Simulation summary

Within DFT (r2SCAN), half-Heusler NiDySb is found to have a DOS within ~0.4 eV of EF of 1.442 states/eV per atom, a near-EF spin polarization of -92.49 % and a largest local spin magnetic moment μ_spin of 4.809 μB.

intermetallic TiCuZn (#99) (on the lattice of TiRhZn) was studied in hybrid DFT (HSE06), where its calculated Eg equals 0.00 eV.

Within r2SCAN+rVV10, Ba2GeTe5 (#8) is found to have an elastic modulus c46 of -0.3 GPa.

intermetallic PdCuGa6 (#12) was studied in DFT (r2SCAN), where its Pd 4d electron count per atom (filled states) equals 9.2, its DOS-weighted average of E − EF over occupied Pd 4d states equals -4.10 eV, its Cu 3d electron count per atom (filled states) equals 9.7, its DOS-weighted average of E − EF over occupied Cu 3d states equals -3.73 eV, its Ga 4s electron count per atom (filled states) equals 1.1 and its DOS-weighted average of E − EF over occupied Ga 4s states equals -6.35 eV.

the potassium bismuth zinc oxide K3BiZn2O6 (#12) was studied in r2SCAN shifted to the HSE06 gap, where its E_onset (direct absorption, α = 1/μm) equals 3.51 eV, its calculated absorption onset relative to the band gap equals 0.61 eV, its E_onset (direct absorption, α = 10/μm) equals 3.99 eV, its absorption coefficient at 589 nm from direct transitions equals 0.00 per μm and its ideal solar cell efficiency for a 0.5 μm thick absorber with direct absorption only equals 1.5 %.

Within r2SCAN+SOC, n-type carriers in lanthanum gallium oxide LaGaO3 (#140) is found to have a Seebeck coefficient at 900 K and a carrier concentration of 1e+18 cm⁻³ of -595 uV/K, a Seebeck coefficient at 900 K and a carrier concentration of 1e+19 cm⁻³ of -398 uV/K, a Seebeck coefficient at 900 K and a carrier concentration of 1e+20 cm⁻³ of -212 uV/K and a Seebeck coefficient at 900 K and a carrier concentration of 1e+21 cm⁻³ of -78 uV/K.

C30H22Cl4CuN8O4 (#2) was studied in r2SCAN+rVV10, where its copper electric field gradient (Vzz) equals -10.6 ×10²¹ V/m², its quadrupole asymmetry parameter for copper equals 0.64, its magnitude of the Cu quadrupole coupling constant equals 56.5 MHz and its highest nuclear quadrupole resonance frequency of copper equals 30.1 MHz.

MgHf2Zr (P4mm) was studied in DFT (r2SCAN), where its calculated Eg equals 0.00 eV.

Within r2SCAN+SOC, WHfS2Se2 (#164) is found to have a DOS within ~0.2 eV of EF of 0.278 states/eV per atom.

Within DFT (r2SCAN), Nb12O29 (C2/m) is found to have a bulk elastic modulus of 169 GPa.

A nitrogen dopant on a selenium site next to a nitrogen dopant on a selenium site in zinc-blende ZnSe (#216) was studied in hybrid DFT (HSE06), where its metastable (-/2-) charge transition level above the VBM equals 0.76 eV and its metastable (-/2-) charge transition level below the CBM equals 1.65 eV.

tetragonal TaRu(101)/tetragonal thorium oxysulfide (001) was studied in r2SCAN+rVV10 (remark: this method failed a lab check: work of separation), where its work of separation equals 1.71 J/m2.

Within DFT (r2SCAN), Sm3WO6(BO3) (P63) is found to have an electron polaron level below the CBM of 1.39 eV and an electron self-trapping energy of 0.56 eV.

YbOCl (R-3m) was studied in r2SCAN+rVV10, where its bulk elastic modulus equals 45 GPa.

intermetallic LaPt3Ga4 (#123) was studied in DFT (r2SCAN), where its Drude plasma frequency equals 5.69 eV, its √⟨v_F²⟩ equals 6.93 ×10⁵ m/s, its λ × ρ0 equals 11.0 ×10⁻¹⁶ Ω m², its smallest intraband plasma frequency equals 4.16 eV, its largest principal value of ωp equals 6.32 eV and its ρ0λ along the best axis equals 9.06 ×10⁻¹⁶ Ω m².

Within DD-RSH-CAM, Se vacancy in Mg2OSe (Pmmn) is found to have a (2+/+) charge transition level above the VBM of 2.18 eV, a (2+/+) charge transition level below the CBM of 2.10 eV, a (+/0) charge transition level above the VBM of 2.72 eV, a donor ionization energy (+/0) of 1.56 eV, a (0/2-) charge transition level above the VBM of 3.85 eV and a (0/2-) charge transition level below the CBM of 0.43 eV.

Within DFT (r2SCAN), intermetallic Pt4CuSn (#12) is found to have a calculated Eg of 0.00 eV.

Within DFT (r2SCAN), intermetallic Ti2Co3Sn (#164) is found to have a density of states at the Fermi energy of 0.26 per eV per atom.

Within r2SCAN+U, the sodium nickel ruthenium oxide Na3Ni2RuO6 (#12) is found to have a Pugh ratio (K/G) of 1.67, a speed of longitudinal sound waves of 6.60 km s⁻¹, a S-wave velocity VS of 3.81 km s⁻¹, an average sound speed v_avg of 4.23 km s⁻¹, a Debye characteristic temperature of 575 K and an amorphous limit of the lattice thermal conductivity of 1.6 W m⁻¹ K⁻¹.

the yttrium platinum germanide YPtGe2 (#63) was studied in vdW-DF-cx (remark: doubtful: it includes the strain energy of another functional's geometry), where its formation energy per atom equals -0.85 eV per atom.

A lanthanum dopant on a calcium site in calcium hafnium zirconium nitride Ca3HfZr2N6 (#12) (site 2a at 0 0 0, in the growth that favours it most) was studied in r2SCAN with HSE06 band edges, where its ΔEf(q = +1) with the Fermi energy at the VBM equals -1.39 eV and its ΔEf(q = 0) with the Fermi energy at the VBM equals 0.02 eV.

Cs3TbDy2Se6 (C2/m) was studied in r2SCAN+rVV10, where its electron effective mass along [010] equals 0.42 m_0, its a-axis electron effective mass equals 0.42 m_0 and its electron effective mass perpendicular to the ab plane equals 0.56 m_0.

BiIr2O6 (P-31m) was studied in DFT (r2SCAN), where its bulk elastic modulus equals 146 GPa.

BaSb2S4 (#9) was studied in r2SCAN+rVV10, where its electron DOS effective mass equals 2.0 m_0, its Nc at 300 K equals 7.3e+19 cm^-3, its energy of the next conduction band above the lowest one equals 0.20 eV, its effective hole mass equals 1.6 m_0, its DOS effective mass m*_DOS (holes) equals 3.0 m_0 and its valence band effective density of states Nv at 300 K equals 1.3e+20 cm^-3.

the strontium gallium sulfide Sr3Ga2S6 (#139) was studied in DFT (r2SCAN), where its formation energy per atom equals -1.60 eV per atom.

Within r2SCAN+rVV10, BiHgSbS4 (C2/m) is found to have an in-plane electron effective mass of 0.37 m_0, an electron DOS effective mass of 0.35 m_0, a Nc at 300 K of 5.2e+18 cm^-3, an energy of the next conduction band above the lowest one of 0.42 eV, an effective hole mass of 0.57 m_0 and an in-plane hole mass of 0.41 m_0.

amorphous Ni56Co29Si15 was studied in DFT (r2SCAN) (remark: a learned potential made the glass; some cells are partly ordered), where its mass per unit volume equals 8.25 g/cm³.

Within DFT (LDA), intermetallic Cr3Pt4 (#139) is found to have a calculated Eg of 0.00 eV.

the yttrium ruthenium silicide YRu4Si2 (#136) was studied in DFT (r2SCAN), where its Y 4d contribution to N(EF) in states per eV per Y atom equals 0.35, its Ru 4d contribution to N(EF) in states per eV per Ru atom equals 1.09 and its Si 3p contribution to N(EF) in states per eV per Si atom equals 0.13.

Within r2SCAN+U, UKGeO5 (#15) is found to have a conduction-band effective mass of 3.50 m_0.

Within DD-RSH-CAM, interstitial hydrogen in indium niobium oxide InNbO4 (#13) (remark: further charges may be stable) is found to have a 300 K emission peak width (FWHM) for capture of a VBM hole by the 0 charge state of 0.74 eV.

Within hybrid DFT (HSE06), the strontium magnesium iron oxide SrMgFe4O8 (#4) is found to have a calculated Eg of 4.42 eV.